| formula | space group | theory | result |
|---|---|---|---|
| CaBeGe | P4/nmm, No. 129 | r2SCAN | width of the photon-energy interval showing hyperbolic behaviour 0.20 eV; chroma C* 5; CIE 1976 lightness (L*) 73; a* value -3; b* value -4; minimum plasma energy over polarizations 0.65 eV |
| TaW2N3 | P-6m2, No. 187 | PBEsol | lowest zone-center optical phonon frequency (negative if imaginary) 103.0 cm^-1; 300 K lattice-scattering resistivity in the basal plane 36.73 μΩ·cm; phonon-limited resistivity along the c axis at 300 K 47.20 μΩ·cm; λ 1.385; 300 K electron mean free path 2.233 nm |
| TiTaCN | P4/mmm | PBE | formation energy per atom -1.1 eV atom⁻¹ |
| NaPb2IO6 | Fm-3m, No. 225 | r2SCAN | formation energy per atom -1.0 eV atom⁻¹ |